Calculated properties

Compound & System & Theory & Binding energy (p-type limit, E$_{F}$ = E$_{v}$, positive = bound) [eV] & Binding energy (E$_{F}$ = E$_{v}$ + E$_{g}$/2, positive = bound) [eV] & Binding energy (n-type limit, E$_{F}$ = E$_{c}$, positive = bound) [eV] & Binding energy (neutral pair from neutral constituents, positive = bound) [eV] \\
\hline
Si (silicon) & complex of substitutional nitrogen and substitutional nitrogen & HSE06 & 1.74 & 2.67 & 2.23 & 2.67 \\